Computed values

* RbHSeO4 (space group P1): DFT (r2SCAN) refractive indices for light polarised (at θ = 90° from z and φ = 92° from x) 1.514, refractive indices for light polarised (at θ = 6° from z and φ = −2° from x) 1.530, refractive indices for light polarised (at θ = 84° from z and φ = −178° from x) 1.573
* VCu3Te2S2 (space group Cmm2): DFT (r2SCAN) refractive indices for light polarised (along a) 3.137, refractive indices for light polarised (along b) 2.882, refractive indices for light polarised (along c) 2.835
* CdAg2SiSe2S2 (space group Fmm2): DFT (r2SCAN) refractive indices for light polarised (along a) 2.494, refractive indices for light polarised (along b) 2.584, refractive indices for light polarised (along c) 2.557
* CaSb2S4 (space group C2): DFT (r2SCAN) refractive indices for light polarised (along b) 2.397, refractive indices for light polarised (at θ = 38° from z and φ = 180° from x) 2.812, refractive indices for light polarised (at θ = 52° from z and φ = 0° from x) 2.823